DFT results

BaCu2O2 [I4_1/amd, tetragonal] was studied in HSEsol, where its unit-cell volume equals 320.0 Å³, its number of atoms in the cell equals 20 and its volume per atom equals 16.00 Å³. Within DFT (PBE), CoPtPd2Si4 [Pm, monoclinic] is found to have a unit cell volume of 114.1 Å³, a number of atoms in the cell of 8 and a volume per atom of 14.26 Å³. Within r2SCAN meta-GGA, ZrV2H4 [I4_1/a, tetragonal] is found to have a volume of the unit cell (28 atoms) of 232.1 Å³ and a volume per atom of 8.290 Å³. Within r2SCAN meta-GGA, NaBiHgF6 [P3, trigonal] is found to have a conventional cell volume of 117.3 Å³, a number of formula units Z of 1 and a volume per atom of 13.03 Å³. Within r2SCAN+rVV10, Rb3Ta2BS11 [Cc, monoclinic] is found to have a unit cell volume (68 atoms) of 1741 Å³. In6N2P3Sb [Pm] was studied in PET-OMat-S (machine-learned potential), where its volume of the unit cell (Z = 1) equals 285.8 Å³. Within DFT (PBEsol), Ti4IrPt3Ge4 [P-43m, cubic] is found to have a unit cell volume (Z = 1) of 206.7 Å³. In2CTe [R3m, rhombohedral] was studied in DFT (PBEsol), where its unit cell volume (hexagonal axes, 12 atoms) equals 292.6 Å³.